First-principles data

| Formula | Symmetry | System | Method | Remark | Result |
|---|---|---|---|---|---|
| rhombohedral HgSrO2 | R-3m | T/K = 300 | DFT (r2SCAN) | - | phononic part of the thermal conductivity for heat flow along the crystallographic a axis 9.8 W m-1 K-1; b-axis lattice thermal conductivity 9.8 W m-1 K-1; lattice part of the thermal conductivity along c 16 W m-1 K-1 |
| hexagonal BiAu2Ba2As | P-6m2 | - | r2SCAN+rVV10 | - | average volume per atom 29.8 Å³/atom |
| trigonal InNi2PdSb | P3m1 | (0001) in-plane biaxial strain of +1% | HISS+SOC | - | average volume per atom 16.3 Å³/atom |
| tetragonal AlFe2O4 | P4122 | - | r2SCAN+U | - | elastic constant C11 319 GPa; elastic constant C12 105 GPa; elastic constant C13 162 GPa; elastic constant C33 223 GPa; elastic constant C44 108 GPa; elastic constant C66 50.0 GPa |
| triclinic C16H12AgClN2O4S | P-1 | - | r2SCAN+rVV10 | - | Vzz(Ag) 13.5 ×10²¹ V/m²; silver electric field gradient (EFG) asymmetry parameter 0.44; Vzz(S) -21.6 ×10²¹ V/m²; sulfur electric field gradient (EFG) asymmetry parameter 0.63; absolute value of the nuclear quadrupole coupling constant of sulfur 36.2 MHz; highest pure quadrupole resonance frequency of sulfur 19.3 MHz |
| Mg3HgTeSe3 | Imm2 | - | PBEsol+D3(BJ) | - | harmonic mean of the directional hole effective masses 0.328 m_0 |
| cubic AlCo4U | F-43m | - | MACE-MPA-0 (machine-learned potential) | - | lowest optical-branch frequency at the BZ center (negative for an imaginary mode) -39.28 cm^-1 |
| orthorhombic yttrium orthoferrite | Pnma | - | r2SCAN+U shifted to the HSE06 gap | - | lowest photon energy with direct absorption coefficient α_dir ≥ 1 μm⁻¹ 3.74 eV; computed blueshift of the absorption onset from the bandgap 0.08 eV; lowest photon energy with direct absorption coefficient α_dir ≥ 10 μm⁻¹ 3.95 eV; linear absorption coefficient (direct transitions, 589 nm) 0.00 per μm; ideal solar cell efficiency for a 0.5 μm thick absorber with direct absorption only 0.5 % |
| tetragonal Y4P3S | I4/mmm | - | DFT (r2SCAN) | - | unscreened Drude ħω_p 3.91 eV; minimum Drude plasma frequency over polarization directions 3.73 eV; lowest plasmon energy 1.27 eV; transparency window width above the plasmon energy 0.31 eV; total solar absorptance of an opaque surface 62 %; visible light transmission (VLT) through a 10 nm film 53 % |
| rhombohedral GaIn3ScN5 | R3m | (0001) in-plane biaxial strain of -0.75% | DFT (r2SCAN) | - | energy relative to the unstrained structure 1.513 meV per atom; mean in-plane stress σ∥ (positive = tensile) -2.250 GPa |
| orthorhombic Ag2BaGeSe4 | I222 | - | r2SCAN+rVV10 | - | elastic constant C44 13.9 GPa; elastic constant C55 16.0 GPa; elastic constant C66 23.2 GPa |
| rhombohedral V2Ca2BaO8 | R-3m | - | DFT (r2SCAN) | - | me* (DOS) 5.6 m_0; conduction-band effective DOS at 300 K 3.3e+20 cm⁻³; E_CB2 − E_CB1 0.22 eV; effective mass of a hole (m*h) 3.2 m_0; density of states effective mass of holes 6.0 m_0; 300 K effective density of valence-band states NV 3.7e+20 cm⁻³ |
| film of ZrO2(111) (Fm-3m) on RbLuS2(0001) (R-3m) | - | - | r2SCAN+rVV10 | - | work of interfacial separation 0.24 J/m^2; minimum interfacial distance 3.01 Å; interface dipole potential step ΔV 1.86 eV |
| diindium pentatelluride(I) | - | T/K = 600 | r2SCAN+rVV10 | - | phononic part of the thermal conductivity for heat flow along the crystallographic a axis 1.4 W m-1 K-1 |
| film of Fe3Al(110) (Fm-3m) on IrO2(100) (P42/mnm) | - | - | r2SCAN+rVV10 | - | work of interfacial separation 3.86 J/m^2; minimum interfacial distance 1.78 Å; ΔΦ (film relative to the substrate) -1.46 eV |
| orthorhombic Ga3PSe3 | Pmn21 | - | DFT (r2SCAN) | signs depend on the cell's orientation | piezoelectric matrix element d15 (strain-charge form) 6.2 pC/N; piezoelectric matrix element d24 (strain-charge form) 5.4 pC/N; piezoelectric matrix element d31 (strain-charge form) 1.3 pC/N; piezoelectric matrix element d32 (strain-charge form) 0.8 pC/N; piezoelectric matrix element d33 (strain-charge form) -0.5 pC/N |
| triclinic Ga3InO6 | P-1 | Ag(i) | the study of a defect (r2SCAN, against HSE06's band edges) | - | defect formation energy E_f (EF at midgap, most favorable chemical potentials) 2.58 eV; interstitial incorporation energy of silver from its elemental phase, with the Fermi level at the centre of the band gap 2.58 eV |
| orthorhombic CoYC2 | Amm2 | - | DFT (LDA) | - | average volume per atom 11.4 Å³/atom |
| monoclinic C14H10Br2Cu2N4 | P21/c | - | r2SCAN+rVV10 | - | absolute value of the nuclear quadrupole coupling constant of bromine 90.0 MHz; highest pure quadrupole resonance frequency of bromine 46.6 MHz |
| cubic RhAsSe | P213 | negative charge carriers (e⁻) | r2SCAN+SOC | The undoped crystal's own electrons and holes change the coefficient by 10 μV/K or more up to 10¹⁹ per cm³ at 900 K, and the second set's often at heavier doping and lower temperature too. Those values hang on the gap, and on giving electrons and holes the same relaxation time. r2SCAN usually makes a gap too narrow. HSE06 gives these bands a gap of 1.47 eV | thermopower at 300 K for a doping level of 1e+18 cm⁻³ -602 μV K⁻¹; thermopower at 300 K for a doping level of 1e+19 cm⁻³ -406 μV K⁻¹; thermopower at 300 K for a doping level of 1e+20 cm⁻³ -232 μV K⁻¹; thermopower at 300 K for a doping level of 1e+21 cm⁻³ -114 μV K⁻¹ |
| rhombohedral BiScB2O6 | R-3 | - | DFT (r2SCAN) | - | mean longitudinal optical phonon energy 63 meV |
| Ni2Pt3Zn | P4/mmm | (100) surface, ending in 3 Pt over Ni2Zn | DFT (r2SCAN) | - | WF 4.73 eV |
| tetragonal Co4EuLiP4 | P4/mmm | - | DFT (r2SCAN) | - | magnetic moment on the europium atom 6.73 Bohr magnetons; magnetic moment on the cobalt atom 0.37 Bohr magnetons |
| Ba2Cu2Cm2Ti2O11 | P4/mmm | - | DFT (r2SCAN) | - | dNN(Ti–O) 1.84 Å; dNN(Cu–O) 1.96 Å; Cm–O nearest-neighbor distance 2.47 Å; dNN(Ba–O) 2.78 Å |